Computed values

monoclinic barium diazide [P2₁/m] / DFT-HSE06 / volume of the conventional unit cell 231.0 Å³ / number of formula units Z 2
calcite-type indium(III) borate / PET-MAD-S 1.6 (machine-learned potential) / volume of the conventional unit cell (hexagonal axes) 314.7 Å³ / number of formula units Z 6
monoclinic Ba₂Cu₂SSe₂ [C2/m] / DFT-r2SCAN / volume of the conventional unit cell (Z = 2) 342.5 Å³ / volume per atom 24.46 Å³
monoclinic trilithium tantalate [C2/m] / DFT-r2SCAN / volume of the conventional unit cell 149.1 Å³ / number of atoms in the cell 16 / volume per atom 9.320 Å³